First-principles data

Ca<sub>2</sub>NiRhO<sub>6</sub> (space group P2<sub>1</sub>/c) / r2SCAN meta-GGA (remark: the magnetic order is undecided) / total magnetic moment: 1.0 μB/formula unit
Na2Se3 (space group Cmc21) / r2SCAN+rVV10 / total magnetic moment: 0.00 μB/formula unit
RuFe<sub>2</sub>Ni (space group P4/mmm) / r2SCAN meta-GGA (remark: another spin order may be lower) / total magnetic moment: 8.34 μB/formula unit
SrRh<sub>2</sub>P<sub>2</sub> (space group I4/mmm) / r2SCAN meta-GGA / total magnetic moment: 0.00 μB/formula unit